Computed values

Al3 O6 Sc1 in R3 was studied in MACE-MPA-0 (machine-learned potential), where its unit cell volume (hexagonal axes) equals 283.4 Å³ and its number of atoms in the cell equals 30.
Within GGA-PBEsol, ordered Hf0.75Zr0.25S2 in P-4m2 is found to have a unit cell volume (12 atoms) of 238.3 Å³.
Within r2SCAN+rVV10, InGeTe2 in R-3m is found to have a unit cell volume (hexagonal axes) of 334.1 Å³ and a number of atoms in the cell of 12.
Al1 Hf1 Ni1 in P-62m was studied in r²SCAN, where its unit cell volume equals 138.9 Å³, its number of formula units Z equals 3 and its volume per atom equals 15.43 Å³.
Within PET-OMat-S (machine-learned potential), L10 CoPt is found to have a unit cell volume of 26.89 Å³ and a number of formula units Z of 1.
Within r²SCAN, Cd1 Hf1 Zn4 in P6/mmm is found to have a unit cell volume (Z = 1) of 100.0 Å³.
C3 Nb4 Si3 Ta2 in C2/c was studied in r²SCAN, where its unit cell volume (Z = 4) equals 664.8 Å³.
C5 Er1 Nb4 in P-1 was studied in r²SCAN, where its unit cell volume equals 237.2 Å³ and its number of atoms in the cell equals 20.
Within PET-OMat-S (machine-learned potential), Co1 Ge3 Ni4 Y2 in P-4m2 is found to have a unit cell volume (10 atoms) of 156.3 Å³.
Ti5AlSn2 in I4/mcm was studied in r²SCAN, where its unit cell volume (Z = 4) equals 578.6 Å³.
Within GGA-PBE, ordered Si0.125Ge0.875 in P-43m is found to have a unit cell volume of 188.2 Å³, a number of atoms in the cell of 8 and a volume per atom of 23.53 Å³.
Within r²SCAN, As1 Ga2 Ge1 P3 Zn1 in Cmc21 is found to have a unit cell volume (32 atoms) of 661.8 Å³ and a volume per atom of 20.68 Å³.
Ti3MoAl2 in P4/mmm was studied in mBEEF, where its unit cell volume equals 95.39 Å³ and its number of atoms in the cell equals 6.
Br6 O1 V3 in C2/m was studied in r2SCAN+rVV10, where its unit cell volume (Z = 2) equals 478.4 Å³.
Within r²SCAN, V4MoIr5 in P4/mmm is found to have a unit cell volume of 139.2 Å³ and a number of formula units Z of 1.
Al1 Cu4 in C2/m was studied in r²SCAN, where its unit cell volume equals 119.4 Å³ and its number of atoms in the cell equals 10.
Ca2NF in R-3m was studied in r²SCAN, where its unit cell volume (hexagonal axes, 12 atoms) equals 183.5 Å³.
Within r²SCAN, Pt1 Sn2 in Pnnm is found to have a unit cell volume (Z = 2) of 139.7 Å³.
Within GGA-PBEsol, PtAl2 (platinum dialuminide) in I4/mmm is found to have a unit cell volume (6 atoms) of 89.46 Å³.
Fe1 Re1 Rh1 Ti1 in P4mm was studied in LDA, where its unit cell volume equals 52.53 Å³, its number of atoms in the cell equals 4 and its volume per atom equals 13.13 Å³.
Mo3 N4 Ti1 in Pm-3m was studied in r²SCAN, where its unit cell volume (8 atoms) equals 80.64 Å³ and its volume per atom equals 10.08 Å³.
Within SevenNet-0+D3(BJ) (machine-learned potential), Au1 La1 O2 in P2/c is found to have a unit cell volume of 143.3 Å³ and a number of atoms in the cell of 8.
Zr2VN2 in C2/m was studied in PET-MAD-S 1.6 (machine-learned potential), where its unit cell volume (Z = 4) equals 257.0 Å³.
Ag1 P1 S1 in Pnma was studied in r2SCAN+rVV10, where its unit cell volume equals 245.2 Å³ and its number of atoms in the cell equals 12.
Within HSE06+D3, ordered In0.25Ga0.75S in R3m is found to have a unit cell volume (hexagonal axes, 24 atoms) of 559.1 Å³.
Pd2C in P-31m was studied in r²SCAN, where its unit cell volume equals 838.5 Å³, its number of formula units Z equals 21 and its volume per atom equals 13.31 Å³.
BaSr2ZnSi2O8 in P-3m1 was studied in GGA-PBEsol, where its unit cell volume equals 182.2 Å³ and its number of formula units Z equals 1.
Within PBE+D3(BJ), beta-PbO in Pbcm is found to have a unit cell volume (8 atoms) of 156.2 Å³.
Within r2SCAN+rVV10, Cl2 K1 Tl1 in P4/mmm is found to have a unit cell volume (Z = 1) of 125.4 Å³.
Cr4 P3 Sb2 in Pm was studied in r2SCAN+rVV10, where its unit cell volume (36 atoms) equals 613.1 Å³.
Ba1 Si5 in Imma was studied in r2SCAN+rVV10, where its unit cell volume (24 atoms) equals 495.6 Å³.
Within r²SCAN, Mg4 Sr1 in I4/m is found to have a unit cell volume (10 atoms) of 279.7 Å³ and a volume per atom of 27.97 Å³.